Task: estimate the r2SCAN+rVV10 result for MgCr2Te4 (Fd-3m).
Answer: magnetisation μ<sub>0M</sub> 0.36 T

Task: estimate the r²SCAN result for Cs<sub>2</sub>InSb (P2<sub>1</sub>/m) (+1% uniaxial strain along [010]) (remark: doubtful).
Answer: conduction-band effective mass 1.04 m0

Task: estimate the r²SCAN result for AgIrSbO<sub>6</sub> (P-31c).
Answer: electric field gradient V<sub>zz</sub> at Ag 1.47 ×10²¹ V/m², (V<sub>xx</sub> − V<sub>yy</sub>)/V<sub>zz</sub> at the Ag site 0.91, electric field gradient V<sub>zz</sub> at Sb 7.15 ×10²¹ V/m², (V<sub>xx</sub> − V<sub>yy</sub>)/V<sub>zz</sub> at the Sb site 0.12, modulus of the antimony nuclear quadrupole coupling e²Qq/h 93.9 MHz and highest pure quadrupole resonance frequency of antimony 28.1 MHz

Task: estimate the r²SCAN result for HfTiSbP (P6<sub>3</sub>mc).
Answer: Im ε<sub>inter</sub> at ħω = 0.5 eV 57, Im ε<sub>inter</sub> at ħω = 0.75 eV 42, Im ε<sub>inter</sub> at ħω = 1 eV 35, Im ε<sub>inter</sub> at ħω = 1.25 eV 26, Im ε<sub>inter</sub> at ħω = 1.5 eV 19 and Im ε<sub>inter</sub> at ħω = 2 eV 17

Q: What does r2SCAN+U give for SrLaCuGaO<sub>5</sub> (Cc)?
A: The maximum spin moment within an atomic sphere is 0.60 Bohr magnetons, the mean spin-splitting energy over the uppermost 1 eV of the occupied bands is 0.009 eV, the avg. spin splitting (CBM to CBM + 1 eV) is 0.001 eV and the min E(other magnetic orders) − min E(altermagnetic orders) is 0.1 meV per magnetic atom.

Q: What does r2SCAN+rVV10 give for tetragonal AgInGeS4 (I-4) (calculated at 600 K)?
A: The lattice thermal conductivity κ<sub>L</sub> is 0.88 W/mK, the κ<sub>lat</sub> without phonon-isotope scattering is 0.88 W/mK, the lattice thermal conductivity κ<sub>L</sub> for 100 nm grains is 0.70 W/mK, the lattice contribution to the thermal diffusivity is 0.53 mm²/s, the volumetric heat capacity at constant volume is 1.67 MJ/(m³ K) and the heat-capacity-weighted anharmonic linewidth-to-frequency ratio in percent is 6.0.

Task: estimate the r2SCAN+rVV10 result for the pyrite-type MnTe<sub>2</sub>(210) surface (Pa-3) (terminated by a half-occupied layer of Mn, with Te beneath).
Answer: mean tensile surface stress (τ<sub>11</sub> + τ<sub>22</sub>)/2 0.8 N/m

Q: What does r2SCAN + spin-orbit coupling give for La<sub>2</sub>Mg<sub>4</sub>CoPt (Amm2)?
A: The spin magnetisation is 0.08 T.

Task: estimate the DD-RSH-CAM result for a substitutional tin impurity at the indium site (Sn<sub>In</sub>) in Mg<sub>2</sub>InSbN<sub>4</sub> (Pmn2<sub>1</sub>).
Answer: (+/0) CTL above the VBM 2.67 eV and (+/0) CTL below the CBM 0.03 eV

Q: What does r²SCAN give for CoNi<sub>3</sub>Cu (R3m)?
A: The modulus of the copper nuclear quadrupole coupling e²Qq/h is 1.06 MHz and the highest pure quadrupole resonance frequency of copper is 0.529 MHz.

Q: What does HSE06 + spin-orbit coupling give for holes in AgAlGeTe<sub>4</sub> (I-4)?
A: The largest ratio of power factor to scattering time at room temperature is 7.0 ×10¹⁰ W/(m K² s), the largest ratio of power factor to scattering time at 600 K is 23 ×10¹⁰ W/(m K² s) and the largest ratio of power factor to scattering time at 900 K is 37 ×10¹⁰ W/(m K² s).

Q: What does r²SCAN give for CoBe<sub>2</sub>B (Pnma)?
A: The theoretical density is 4.80 g/cm3, the cohesive energy is 4.83 eV/atom and the DOS(E<sub>F</sub>) is 0.36 per eV per atom.

Q: What does r²SCAN give for Gd<sub>2</sub>O<sub>3</sub> (R-3c) (at 300 K)?
A: The κ<sub>L</sub> along a is 10 W/mK, the b-axis lattice thermal conductivity is 10 W/mK and the lattice thermal conductivity along the c axis is 8.6 W/mK.
Experimentally, Gd2O3 (Ia-3) has a thermal conductivity of 0.1 W/(cm K).

Task: estimate the r2SCAN+rVV10 result for Ba<sub>2</sub>Ag<sub>2</sub>NpS<sub>5</sub> (C2/m) (at 300 K).
Answer: ω at 50% κ<sub>ph</sub> accumulation 32 1/cm and ω at 90% κ<sub>ph</sub> accumulation 88 1/cm

Q: What does r²SCAN give for Ca<sub>2</sub>ZnAsN (P4/mmm)?
A: The computed E<sub>gap</sub> is 0.00 eV.

Q: What does r2SCAN+U give for andradite (Ca<sub>3</sub>Fe<sub>2</sub>Si<sub>3</sub>O<sub>12</sub>)?
A: The rms atomic displacement of calcium per Cartesian direction at 298 K is 0.073 Å, the rms atomic displacement of iron per Cartesian direction at 298 K is 0.062 Å, the rms atomic displacement of silicon per Cartesian direction at 298 K is 0.056 Å and the rms atomic displacement of oxygen per Cartesian direction at 298 K is 0.070 Å.